We ran r²SCAN on Ba2 Ga1 (I4/mmm, No. 139) and found that its intrinsic London penetration depth from r²SCAN, with any correction for spin-orbit coupling is 67 nm, its ξ$_{0}$ (clean limit, r2SCAN + any SOC correction) is 3598 nm, its λ × mean-squared phonon energy is 34 meV² and its logarithmic average phonon frequency ω$_{log}$ in r2SCAN, including any spin-orbit correction is 7.5 meV.